{"formula": "RhIr2Te3Cl3", "sg": "No. 12", "xc": "r²SCAN+D4", "crystal density [g/cm³]": 7.36, "energy relative to competing phases [meV per atom]": 47}